formula  space group  theory  cell volume (hexagonal axes) [Å³]  number of atoms in the cell
MgSnCl6  R-3  PBEsol  558.7  24